Simulation summary

Ba2O6SbSn(10-11) [R3m] / r2SCAN+rVV10 / γ_surf: 1.1 J m-2
BaCu2S4Sn [P3_121] / r²SCAN / average Bader volume of Ba: 26.2 Å3 / average Bader volume of Cu: 14.9 Å3 / average Bader volume of Sn: 18.9 Å3 / average Bader volume of S: 27.4 Å3
Cs2GeLi2O4 [P-1] / r²SCAN / C24: -2.5 GPa / C25: -1.1 GPa / C26: -1.8 GPa / C34: 3.4 GPa / C35: 6.2 GPa / C36: -3.9 GPa
RuSiY2 [Amm2] / r²SCAN / average DOS within approximately ±0.2 eV of the Fermi level: 0.543 states/eV per atom / ⟨v_F⟩: 3.464 10⁵ m/s / ħω_p (directional average): 2.994 eV / (ρλ)_avg over directions: 21.42 10⁻¹⁶ Ω m²